Calculated properties

| compound | symmetry | theory | result |
|---|---|---|---|
| 1T-TiSe2 | P-3m1, #164 | r2SCAN+rVV10 | volume of the conventional unit cell 66.21 Å³; number of atoms in the cell 3 |
| KNa3Ba2O4 | Cmme | r2SCAN | volume of the conventional unit cell 726.0 Å³; number of atoms in the cell 40 |
| trigonal Ge5Sb2Te8 | - | r2SCAN+rVV10 | cell volume V (15 atoms) 425.9 Å³ |
| AgBiW2O8 | C2/m, #12 | MACE-MPA-0 (machine-learned potential) | unit cell volume 687.6 Å³; number of formula units Z 4 |
| Ta2TiC3 | C2/m, #12 | CHGNet 0.3.0 (machine-learned potential) | conventional cell volume (24 atoms) 262.9 Å³ |
| V3PtN | C2/m, #12 | PBEsol | cell volume 233.7 Å³; number of atoms in the cell 20 |
| CoNi2Al3 | P4/mmm, #123 | SevenNet-0 (machine-learned potential) | cell volume (6 atoms) 71.41 Å³ |
| C8HCsN4O2 | P-1, #2 | r2SCAN+rVV10 | cell volume 453.1 Å³; number of formula units Z 2 |